DFT results

DFT-PBEsol predicts that In7Hg (space group Fm-3m, no. 225) has a volume per atom of 25.1 A^3/atom.

DFT-r2SCAN gives the (10-11) surface of MgMoN2 (space group P63/mmc) (ending in Mo over N, from the bulk band edges) a surface ionization potential (IP) of 3.67 eV.

r²SCAN shifted to the HSE06 gap gives HgLu2S4 (space group Fd-3m, no. 227) a direct optical absorption coefficient α at λ = 589 nm of 2.9 per μm and a maximum theoretical PV efficiency for a 0.5-micrometer-thick absorber (direct absorption only) of 30.1 %.

r²SCAN+rVV10 gives AuLaCaTe3 (space group Cmcm, no. 63) a phonon free energy at 50 K of 16 meV atom⁻¹, a phonon free energy at 100 K of 7 meV atom⁻¹, a phonon free energy at 200 K of -25 meV atom⁻¹, a phonon free energy at 298 K of -69 meV atom⁻¹, a phonon free energy at 600 K of -249 meV atom⁻¹ and a phonon free energy at 1000 K of -548 meV atom⁻¹.

r²SCAN+rVV10 predicts that SnP2S6 (space group R3, no. 146) has a bulk modulus of 25 GPa.

DFT-HSE06 predicts that the complex formed by a H interstitial and a missing Al atom (H_i–v_Al) in θ-Al2O3 (remark: v_Al(-3) may not be converged) has an Eb (positive if bound) for Fermi level in the middle of the gap of 3.14 eV.

DFT-r2SCAN predicts that the AlGa2Pt2 (11-20) surface (space group P3m1, no. 156) has a vacuum work function of 4.89 eV.

r²SCAN+rVV10 with HSE06 band edges predicts that Re on Ge's site in α-GeTe (space group R3m) (in the growth that favours it most) has a charge-state +2 formation energy (EF at the VB maximum) of 2.48 eV, a charge-state +1 formation energy (EF at the VB maximum) of 2.69 eV, a charge-state 0 formation energy (EF at the VB maximum) of 2.98 eV and a charge-state -1 formation energy (EF at the VB maximum) of 3.45 eV.